{"compound": "R-3c Ti2O3(01-12) on C2/c Ta2O5(100)", "method": "r2SCAN+rVV10", "remark": "this method failed a lab check: work of separation", "separation work [J/m^2]": 2.75}